Compound & Space group & Method & Result \\
\hline
tetragonal NaAg2SbTe4 & P4/mmm, tetragonal & r2SCAN+rVV10 & conventional cell volume (8 atoms) 214.3 Å³ \\
Fr2Cs3RbH6 & Cm & r2SCAN meta-GGA & unit-cell volume 772.0 Å³; number of atoms in the cell 24 \\